Calculations on K2BiNbO6 (space group Fm-3m, no. 225) with PBEsol yield a volume of the conventional unit cell of 538.8 Å³, a number of atoms in the cell of 40 and a volume per atom of 13.47 Å³.
Calculations on ZnBi2O6 (space group Pmn21, no. 31) with PBE yield a volume of the conventional unit cell of 252.8 Å³, a number of atoms in the cell of 18 and a volume per atom of 14.05 Å³.
Calculations on HgF (space group I4/mmm, no. 139) with rev-vdW-DF2 yield a volume of the conventional unit cell of 152.3 Å³ and a number of atoms in the cell of 8.
With r2SCAN+rVV10, we obtain for SrHgGa2Cl8 (space group R-3, no. 148) a volume of the conventional unit cell (hexagonal axes, 36 atoms) of 1020 Å³ and a volume per atom of 28.33 Å³.
With AM05, we obtain for Sc2RuPd (space group P4/mmm, no. 123) a volume of the conventional unit cell of 66.30 Å³ and a number of formula units Z of 1.
Calculations on Fe2Ga2S5 (space group P-3m1, no. 164) with r2SCAN+rVV10 (remark: not the ground state) yield a volume of the conventional unit cell of 169.8 Å³, a number of formula units Z of 1 and a volume per atom of 18.87 Å³.
With r2SCAN, we obtain for TmAu4 (space group I4/m, no. 87) a volume of the conventional unit cell (Z = 2) of 186.3 Å³.
With HSE06, we obtain for spinel Sn2SiN4 a volume of the conventional unit cell of 630.0 Å³ and a number of atoms in the cell of 56.